[mBEEF] PdNi3 (space group P4/mmm): total spin moment = 2.52 μB per formula unit
[DFT-PBEsol] Fe7Ni intermetallic (space group Cmmm) (remark: another spin order may be lower): total spin moment = 15.89 μB per formula unit
[DFT-r2SCAN] scandium titanium boride ScTi2B6 (space group R-3m): total spin moment = 0.00 μB per formula unit
[r2SCAN+U+rVV10] CuGeO3 (space group I41/amd): total spin moment = 0.00 μB per formula unit